First-principles data

[PBEsol] 2H-BaMnO₃ (space group #194) (remark: not the ground state): unit cell volume = 135.1 Å³, number of atoms in the cell = 10
[PET-OMAD-S (machine-learned potential)] K₄NaLi₃S₂Se₂ (space group #42): unit-cell volume = 1131 Å³, number of atoms in the cell = 48
[r²SCAN] Nb2PtGa (space group Pmmm): cell volume (Z = 1) = 64.92 Å³
[PBEsol] Mo₄IrCoSi₂ (space group #115): cell volume V (8 atoms) = 109.7 Å³
[r²SCAN] LiAg₆Au (space group #123): unit cell volume = 135.1 Å³, number of formula units Z = 1
[PET-OMAD-S (machine-learned potential)] Cu₃AgI₄ (space group #215): volume of the conventional unit cell = 225.0 Å³, number of atoms in the cell = 8
[r²SCAN] La₃As₂P (space group #164): volume of the conventional unit cell = 175.1 Å³, number of atoms in the cell = 6
[MACE-MPA-0+D3(BJ) (machine-learned potential)] Ca₅S₄Se (space group #12): cell volume (20 atoms) = 461.3 Å³, volume per atom = 23.07 Å³